Compound  Space group  Case  Method  Remark  Result
HfSSe  -  sheet  r2SCAN+D3(BJ)  -  heat of formation -1.65 eV/atom
C10H12N8O4  C2/c  -  r2SCAN+rVV10  -  electron effective mass along [010] 4.2 m₀
Mn3Ni12Ta  P4/mmm, tetragonal  -  r2SCAN  -  magnetic polarization J 1.05 T; spin polarization at E_F -9 %
As2Ca4S  I-42d, tetragonal  -  r2SCAN  -  bulk modulus K 47 GPa
monoclinic zirconia  P2_1/c, monoclinic  Cl-Si pair (Cl_O–Si_Zr)  r2SCAN  Cl_O–Si_Zr(+5) can rearrange into a lower defect; Cl_O–Si_Zr(+5) may not be converged; the host may rearrange around Cl_O–Si_Zr(+5)  metastable transition level ε(5+/4+) measured from the VBM -0.56 eV
SrRuO3  P63mc  -  r2SCAN with spin–orbit coupling  -  O orbital moment for magnetization along the c axis 0.005 Bohr magnetons; O orbital magnetic moment (spin quantization axis along a) 0.003 Bohr magnetons
BiI2O2Sc  P4mm, tetragonal  lattice fixed to that of YBiO2I2  LDA  -  computed min. direct gap 1.873 eV
TaRu2  I4/mmm  -  r2SCAN  -  D(E) averaged from about 0.2 eV below to about 0.2 eV above E_F 0.784 states/eV per atom; average v_F 4.199 10⁵ m/s; directionally averaged bare plasma frequency 5.702 eV; ab-plane unscreened plasma frequency 6.561 eV; c-axis Drude plasma frequency 3.384 eV; (ρλ)_avg over directions 9.197 10⁻¹⁶ Ω m²